Calculated properties

* defect chalcopyrite manganese thiogallate, start: r²SCAN: spin-polarised G₀W₀@r²SCAN lowest empty d level relative to the conduction band minimum (G0W0 on top of r²SCAN) 0.14 eV